Computed values

compound, symmetry, method, result
Pb2Sn3O8, No. 12, r²SCAN, conventional cell volume (Z = 2) 408.2 Å³
RbNaRu2O6, No. 146, r²SCAN, conventional cell volume (hexagonal axes) 489.3 Å³; number of atoms in the cell 30
NaBa3PaO6, R-3c, r²SCAN, cell volume (hexagonal axes) 1206 Å³; number of formula units Z 6
C8H6BrN3O, No. 2, r2SCAN+rVV10, volume of the unit cell (76 atoms) 833.0 Å³
HfSnS4, No. 74, MACE-MPA-0 (machine-learned potential), cell volume (Z = 4) 574.5 Å³
YSc2N3, No. 63, r²SCAN, volume of the unit cell 301.0 Å³; number of atoms in the cell 24
Ti2TaNb8, No. 12, PET-OMat-S (machine-learned potential), volume of the conventional unit cell 397.9 Å³; number of atoms in the cell 22; volume per atom 18.09 Å³
HfW2C2, No. 12, r²SCAN, cell volume V 123.3 Å³; number of formula units Z 2; volume per atom 12.33 Å³
In2AlAs3, No. 9, PBEsol, cell volume V (Z = 4) 630.4 Å³
Ga4GeSb2Te, I-42m, r2SCAN+rVV10, cell volume V 437.8 Å³; number of atoms in the cell 16
ScGeSi, No. 63, r²SCAN, conventional cell volume 212.6 Å³; number of formula units Z 4; volume per atom 17.72 Å³
Ni2Cu3Al3, P-6m2, PET-OMat-S (machine-learned potential), unit cell volume (Z = 1) 105.5 Å³
Zr4RhCu, No. 97, r²SCAN, unit-cell volume (12 atoms) 231.7 Å³; volume per atom 19.31 Å³
Ir7Cu, Fm-3m, r²SCAN, conventional cell volume 447.4 Å³; number of formula units Z 4; volume per atom 13.98 Å³
CsErSe2, No. 166, r2SCAN+rVV10, volume of the conventional unit cell (hexagonal axes) 374.3 Å³; number of formula units Z 3
ScMn4Ga4Al4, No. 139, r²SCAN, unit cell volume 392.3 Å³; number of atoms in the cell 26
HgZnTe2, No. 160, PBEsol, volume of the conventional unit cell (hexagonal axes) 374.3 Å³; number of formula units Z 3
HgZnSe2, No. 156, LDA, unit-cell volume 99.34 Å³; number of formula units Z 1; volume per atom 24.83 Å³
C12H10Cu3I3N6, P-1, r2SCAN+rVV10, unit-cell volume (Z = 2) 879.2 Å³
Hf3Ni2RhAl3, No. 189, r²SCAN, unit-cell volume 143.8 Å³; number of formula units Z 1
NaAuO2, No. 12, PBE, unit cell volume 114.4 Å³; number of formula units Z 2
CaYIr4Ge4, No. 123, r²SCAN, unit cell volume (Z = 1) 177.2 Å³
K2FeGe3Se8, No. 4, PBEsol, volume of the conventional unit cell 1556 Å³; number of formula units Z 4
SrCa2PbSe4, P2/m, r2SCAN+rVV10, unit-cell volume (8 atoms) 222.5 Å³; volume per atom 27.81 Å³
Ga4AlBN6, No. 8, MACE-MPA-0 (machine-learned potential), unit-cell volume (24 atoms) 250.9 Å³
BiI2Br, No. 1, rVV10, unit cell volume (8 atoms) 325.1 Å³
Mg3ZnV16O36, No. 1, r2SCAN+U, volume of the conventional unit cell 645.7 Å³; number of formula units Z 1
Ti2Se3, No. 167, HSE06, "cell volume (hexagonal axes, Z = 6) 626.3 Å³"
LiAg5Cl6, No. 12, r²SCAN, unit-cell volume 497.3 Å³; number of atoms in the cell 24
Cu2Al3, I4/mmm, AM05, cell volume (10 atoms) 137.7 Å³; volume per atom 13.77 Å³
In2NP, No. 156, MACE-MPA-0 (machine-learned potential), unit cell volume 82.42 Å³; number of atoms in the cell 4
Pt4AlGa3Ge4, No. 215, r²SCAN, volume of the unit cell 211.4 Å³; number of formula units Z 1